DFT-r2SCAN gives the niobium molybdenum beryllium silicide Nb₄MoBe₂Si [I4/mcm] an incompressibility of 195 GPa.

r2SCAN+rVV10 gives Sc₃InN(110) on Pr₂O₂Te(103) (remark: this method failed a lab check: work of separation) an ideal work of separation (W_sep) of 1.36 J m⁻².